Simulation summary

According to DFT-r2SCAN, FeCoP in Pnma, orthorhombic has an average Bader charge of Fe of 0.60 e, an average Bader charge of Co of 0.01 e and an average Bader charge of P of -0.61 e.
According to DFT-r2SCAN, cubic Laves phase YIr$_{2}$ has an electronic density of states at the Fermi level N(E$_{F}$) of 0.52 per eV per atom.
According to DFT-r2SCAN, Li2LaAlO4 in I-42m has an a-axis lattice constant of 5.196 Å, a c lattice constant of 6.659 Å, a density of 4.503 g cm⁻³, an average nearest-neighbor distance ⟨d$_{NN}$⟩ of 1.909 Å, a distance from lanthanum to the closest atom in its first coordination shell of 2.430 Å and a first-shell La bond distance (max.) of 2.746 Å.
At the r²SCAN with HSE06 band edges level, a $\mathrm{Zn_{Cu}}$ center in wurtzite-stannite Cu$_{2}$MgSiSe$_{4}$ (defect formation energy minimized over growth conditions) (remark: further charges may be stable) shows a formation energy (charge +1, Fermi level at VBM) of -0.19 eV and a formation energy (charge -1, Fermi level at VBM) of 4.08 eV.
At the DFT-HSE06 level, K$_{2}$ZnNiF$_{6}$ in Fm$\bar{3}$m, cubic shows a max abs(m) in Ni atomic spheres of 1.76 μ_B.
According to DFT-r2SCAN, Hf2Al3Si2 in C2/m has a hafnium electric field gradient (V$_{zz}$) of -12.9 ×10²¹ V/m², a η of the EFG at Hf of 0.13, an unsigned quadrupole coupling constant (QCC) of Hf of 1055 MHz, a maximum hafnium nuclear quadrupole resonance (NQR) frequency of 226 MHz, a silicon electric field gradient (V$_{zz}$) of 0.89 ×10²¹ V/m² and a η of the EFG at Si of 0.79.
According to DFT-r2SCAN, Ba$_{2}$O(O$_{2}$) in C2/m, monoclinic has a calculated E$_{gap}$ of 2.25 eV.
At the r²SCAN+U level, Cu$_{3}$PtO$_{6}$ in P1, triclinic shows a formation energy from the elements of -0.60 eV per atom.
At the DFT-r2SCAN level, Y$_{3}$Au$_{2}$Ga$_{3}$ in Cmcm, orthorhombic shows a reflectivity at 450 nm of 40 %, a reflectivity at 550 nm of 46 %, a reflectivity at 633 nm of 53 % and a reflectivity at 650 nm of 54 %.
According to r²SCAN+rVV10, C$_{24}$H$_{26}$Br$_{2}$Si$_{2}$ in P$\bar{1}$, triclinic has a band gap pressure coefficient of -138 meV/GPa, a calculated volume deformation potential of the band gap a$_{V}$ of 1.20 eV, a calculated volume deformation potential of the minimum direct band gap of 0.33 eV and a bulk modulus (K) of 8.7 GPa.
According to DFT-PBEsol, ordered Hf$_{0.25}$Zr$_{0.5}$Ti$_{0.25}$O$_{2}$ in Pm, monoclinic (under biaxial strain of +2% in the (001) plane) has a lowest zone-center optical phonon frequency (negative if imaginary) of -122.6 cm^-1, a ⟨ε$_{∞}$⟩ of 3.413 and a polarization-averaged long-wavelength refractive index of 1.847.
At the DFT-r2SCAN level, Na$_{4}$Cd$_{3}$PuO$_{8}$ in R$\bar{3}$m, rhombohedral shows a formation energy from the elements of -1.83 eV per atom.